With r2SCAN+rVV10, we obtain for C₂₂H₁₈Cu₄I₄N₄S₂ (space group P-1, No. 2) a d_NN(H–C) of 1.08 Å, a d_NN(N–C) of 1.31 Å, a C–C nearest-neighbor distance of 1.38 Å, a d_NN(C–S) of 1.76 Å, a d_NN(N–Cu) of 2.02 Å and a d_NN(Cu–S) of 2.28 Å. Calculations on PdGeS₃ (space group Cmc2₁, No. 36) with r2SCAN+rVV10 yield a d_NN(Ge–S) of 2.23 Å and a d_NN(Pd–S) of 2.31 Å. With r2SCAN+U, we obtain for La₂MnO₅ (space group P2₁/c, No. 14) a d_NN(Mn–O) of 1.84 Å and a d_NN(La–O) of 2.35 Å. Calculations on C₁₃H₈N₄O (space group P-1, No. 2) with r2SCAN+rVV10 yield a d_NN(H–N) of 1.01 Å, a d_NN(C–H) of 1.08 Å, a d_NN(C–N) of 1.15 Å, a d_NN(C–O) of 1.35 Å and a C–C nearest-neighbor distance of 1.38 Å. With DFT-r2SCAN, we obtain for Ag₂F₃ (space group C2/c, No. 15) a d_NN(Ag–F) of 2.09 Å. With r2SCAN+U, we obtain for NpSnBr₆ (space group P-31c, No. 163) a d_NN(Np–Br) of 2.78 Å and a d_NN(Sn–Br) of 2.97 Å. Calculations on Sm₃InS₆ (space group Pnnm, No. 58) with DFT-r2SCAN yield a d_NN(In–S) of 2.45 Å and a d_NN(Sm–S) of 2.78 Å. With r2SCAN+rVV10, we obtain for Ca₂YMgTe₄ (space group P2/m, No. 10) a d_NN(Mg–Te) of 3.00 Å, a d_NN(Y–Te) of 3.08 Å and a d_NN(Ca–Te) of 3.11 Å. Calculations on Mn₃Pa₂O₈ (space group C2/m, No. 12) with r2SCAN+U yield a d_NN(Pa–O) of 2.07 Å and a d_NN(Mn–O) of 2.12 Å. Calculations on Ti₂NiZn (space group P4/mmm, No. 123) with DFT-r2SCAN yield a d_NN(Ti–Ni) of 2.60 Å and a d_NN(Ti–Zn) of 2.72 Å. With r2SCAN+U+rVV10, we obtain for KCuMnCl₆ (space group C2, No. 5) a d_NN(Cu–Cl) of 2.26 Å, a d_NN(Mn–Cl) of 2.27 Å and a d_NN(K–Cl) of 3.04 Å. Calculations on Li₃Ce₃PaSe₈ (space group R-3m, No. 166) with r2SCAN+rVV10 yield a d_NN(Pa–Se) of 2.86 Å, a d_NN(Li–Se) of 2.88 Å and a d_NN(Ce–Se) of 2.96 Å. With DFT-r2SCAN, we obtain for CeRu₂CP (space group Cmcm, No. 63) a d_NN(Ru–C) of 1.87 Å, a d_NN(Ru–P) of 2.44 Å and a d_NN(Ce–C) of 2.68 Å. With DFT-r2SCAN, we obtain for SrPtO₃ (space group Pnma, No. 62) a d_NN(Pt–O) of 2.04 Å and a d_NN(Sr–O) of 2.40 Å. Calculations on TlMnNpCl₆ (space group P-31c, No. 163) with r2SCAN+U yield a d_NN(Mn–Cl) of 2.56 Å, a d_NN(Np–Cl) of 2.76 Å and a d_NN(Tl–Cl) of 3.21 Å. Calculations on BiSc₃N₂ (space group P6₃/mmc, No. 194) with DFT-r2SCAN yield a d_NN(Sc–N) of 2.20 Å and a d_NN(Bi–Sc) of 3.11 Å. Calculations on C16H13N3 (space group P-1) with r2SCAN+rVV10 yield a d_NN(H–N) of 1.01 Å, a d_NN(C–H) of 1.08 Å, a d_NN(C–N) of 1.16 Å and a C–C nearest-neighbor distance of 1.38 Å. Calculations on Hf4Ta2Zn3C3 (space group C2/c) with DFT-r2SCAN yield a d_NN(Ta–C) of 2.14 Å, a d_NN(Hf–C) of 2.26 Å and a Zn–Zn nearest-neighbor distance of 2.66 Å. With DFT-r2SCAN, we obtain for Tl₂Cr₂VSe₆ (space group C2/m, No. 12) a d_NN(Cr–Se) of 2.54 Å, a d_NN(V–Se) of 2.54 Å and a d_NN(Tl–Se) of 3.21 Å. Calculations on Y3In2Al (space group P4/mmm) with DFT-r2SCAN yield a d_NN(Y–Al) of 3.15 Å and a d_NN(Y–In) of 3.24 Å. With DFT-r2SCAN, we obtain for Mg₃In₂Sn₂ (space group C2/m, No. 12) a d_NN(Mg–Sn) of 2.95 Å and a d_NN(Mg–In) of 2.98 Å. With r2SCAN+U, we obtain for Li₄CuV₅O₁₅Cl (space group P4, No. 75) a d_NN(V–O) of 1.56 Å, a d_NN(Li–O) of 1.91 Å, a d_NN(Cu–O) of 2.00 Å and a d_NN(Cu–Cl) of 2.40 Å. Calculations on Ti4Cu3Ga (space group R-3m) with DFT-r2SCAN yield a d_NN(Ti–Cu) of 2.59 Å and a d_NN(Ti–Ga) of 2.70 Å. With DFT-r2SCAN, we obtain for K₄Ac₃PuO₈ (space group R-3m, No. 166) a d_NN(Pu–O) of 2.43 Å, a d_NN(Ac–O) of 2.52 Å and a d_NN(K–O) of 2.87 Å. With DFT-r2SCAN, we obtain for Sr₉Cu₂Zn₄O₁₄ (space group C2/m, No. 12) a d_NN(Cu–O) of 1.78 Å, a d_NN(Zn–O) of 1.94 Å and a d_NN(Sr–O) of 2.43 Å. With r2SCAN+U, we obtain for Y2MnCrO6 (space group P21/c) a d_NN(Mn–O) of 1.90 Å, a d_NN(Cr–O) of 1.96 Å and a d_NN(Y–O) of 2.25 Å. Calculations on La₂Au₂Zn₃ (space group C2/m, No. 12) with DFT-r2SCAN yield a Zn–Zn nearest-neighbor distance of 2.55 Å, a d_NN(Au–Zn) of 2.74 Å and a d_NN(La–Au) of 3.07 Å. With r2SCAN+rVV10, we obtain for ordered FrI₀.₄Cl₀.₆ (space group C2/m, No. 12) a d_NN(Fr–Cl) of 3.41 Å and a d_NN(Fr–I) of 3.97 Å. Calculations on La4Ag3Ga (space group P4/mmm) with DFT-r2SCAN yield a d_NN(La–Ga) of 3.25 Å and a d_NN(La–Ag) of 3.27 Å. Calculations on MoSnSb (space group Fddd) with DFT-r2SCAN yield a d_NN(Mo–Sb) of 2.75 Å and a Sn–Sn nearest-neighbor distance of 2.89 Å. Calculations on Ba3YbTa2O9 (space group P-3m1) with DFT-r2SCAN yield a d_NN(Ta–O) of 1.93 Å, a d_NN(Yb–O) of 2.25 Å and a d_NN(Ba–O) of 2.92 Å. With DFT-r2SCAN, we obtain for Ba₂MgF₆ (space group I4/mmm, No. 139) a d_NN(Mg–F) of 1.92 Å and a d_NN(Ba–F) of 2.59 Å.